MnP-type nickel germanide by DFT (r2SCAN) → volume of the conventional unit cell 106.3 Å³, number of formula units Z 4, volume per atom 13.28 Å³
Ca2Mg2Au4AlGa [C222] by PET-OMat-S (machine-learned potential) → volume of the conventional unit cell 435.8 Å³, number of atoms in the cell 20
SnGeS4 [P-42c] by DFT (r2SCAN) → volume of the conventional unit cell 306.3 Å³, number of formula units Z 2
FeNF3 [P4/mmm] by r²SCAN+U → volume of the conventional unit cell (10 atoms) 121.9 Å³, volume per atom 12.19 Å³
Hf2N2S [Immm] by DFT (r2SCAN) → volume of the conventional unit cell 164.4 Å³, number of formula units Z 2
In3GaTeSe2S [Cm] by HSE06+D3(BJ) → volume of the conventional unit cell 444.9 Å³, number of formula units Z 2
Mg3Cd3Te5Se [Cm] by DFT (PBE) → volume of the conventional unit cell (Z = 2) 819.6 Å³
InSbSe3 [R3m] by MACE-MPA-0+D3(BJ) (machine-learned potential) → volume of the conventional unit cell (hexagonal axes, Z = 3) 383.2 Å³
Zr3IrCoNiAl3 [P-62c] by DFT (r2SCAN) → volume of the conventional unit cell 292.9 Å³, number of formula units Z 2
Tl2Sr3O4 [P-3m1] by r²SCAN+rVV10 → volume of the conventional unit cell 170.5 Å³, number of atoms in the cell 9
nickel metasilicate (NiSiO3) [R-3] by r²SCAN+U → volume of the conventional unit cell (hexagonal axes) 262.2 Å³, number of formula units Z 6
KIr2B2 [I4/mmm] by r²SCAN+rVV10 → volume of the conventional unit cell 178.7 Å³, number of atoms in the cell 10, volume per atom 17.87 Å³
T-lanthanum cuprate [I4/mmm] by r²SCAN+U → volume of the conventional unit cell 189.1 Å³, number of formula units Z 2, volume per atom 13.51 Å³
ScInF6 [Imma] by DFT (r2SCAN) → volume of the conventional unit cell (Z = 4) 666.2 Å³
In2Ga2AlAs5 [Cm] by DFT (PBE) → volume of the conventional unit cell (20 atoms) 517.7 Å³, volume per atom 25.88 Å³
Ca2RhH5 [P4/mmm] by DFT (r2SCAN) → volume of the conventional unit cell (8 atoms) 93.76 Å³
Pb6SSe4Te [P3m1] by N12 → volume of the conventional unit cell 351.6 Å³, number of atoms in the cell 12
WMnCo [Imma] by DFT (r2SCAN) → volume of the conventional unit cell 149.6 Å³, number of atoms in the cell 12
Ge3Ga2Se6 [R3m] by rev-vdW-DF2 → volume of the conventional unit cell (hexagonal axes) 749.8 Å³, number of atoms in the cell 33, volume per atom 22.72 Å³
LiI3 [P42/m] by DFT (r2SCAN) → volume of the conventional unit cell 362.4 Å³, number of atoms in the cell 8
FeGa [P6/mmm] by MACE-MPA-0 (machine-learned potential) → volume of the conventional unit cell (Z = 3) 90.92 Å³
tetragonal scheelite BiVO4 [I41/a] by r²SCAN+rVV10 → volume of the conventional unit cell (Z = 4) 301.7 Å³
GeSi3 [Pmm2] by DFT (PBEsol) → volume of the conventional unit cell 249.2 Å³, number of atoms in the cell 12, volume per atom 20.77 Å³
Hf5MoC4 [P-3m1] by MACE-MPA-0 (machine-learned potential) → volume of the conventional unit cell 147.3 Å³, number of formula units Z 1, volume per atom 14.73 Å³
Mg4Se3Te [Cm] by DFT-LDA → volume of the conventional unit cell 432.9 Å³, number of formula units Z 2
KNbO3 [P4mm] by optB88-vdW → volume of the conventional unit cell 65.44 Å³, number of formula units Z 1
Ra3SrO4 [Cmmm] by DFT-LDA → volume of the conventional unit cell (Z = 2) 331.8 Å³, volume per atom 20.74 Å³
MgZn3O4 [P-4m2] by revTPSS → volume of the conventional unit cell 95.64 Å³, number of atoms in the cell 8
LaNbV2Se5 [Cmcm] by r²SCAN+rVV10 → volume of the conventional unit cell 789.8 Å³, number of atoms in the cell 36, volume per atom 21.94 Å³
Zr3ScAg4 [I4mm] by DFT (r2SCAN) → volume of the conventional unit cell 319.5 Å³, number of formula units Z 2
MnNiO2 [P4/mmm] by MACE-MPA-0 (machine-learned potential) → volume of the conventional unit cell (4 atoms) 42.40 Å³
Li4MgMnN4 [I-42m] by r²SCANh → volume of the conventional unit cell 191.2 Å³, number of atoms in the cell 20, volume per atom 9.560 Å³